According to MACE-MPA-0 (machine-learned potential), NiAu2Sn4 (space group C2/m) has a volume per atom of 22.6 A^3/atom.

According to r²SCAN, GeSi64 (space group P-43m) has a N_4s(E_F) of Ge in states/(eV·Ge atom) of 0.026, a N_4p(E_F) of Ge in states/(eV·Ge atom) of 1.58 and a N_3p(E_F) of Si in states/(eV·Si atom) of 0.13.